First-principles data

film of orthorhombic K$_{2}$Se$_{3}$(100) on tetragonal CuGaS$_{2}$(110)
functional: r2SCAN+rVV10 with HSE06 band edges
valence-band offset (K$_{2}$Se$_{3}$ minus CuGaS$_{2}$): -0.602 eV
conduction-band offset (K$_{2}$Se$_{3}$ minus CuGaS$_{2}$): -1.30 eV

Pbcm CaNb2O4(011) on P3221 SiO2(01-11)
functional: r2SCAN+rVV10 with HSE06 band edges
valence-band offset (CaNb$_{2}$O$_{4}$ minus SiO$_{2}$): 5.33 eV
conduction-band offset (CaNb$_{2}$O$_{4}$ minus SiO$_{2}$): -0.443 eV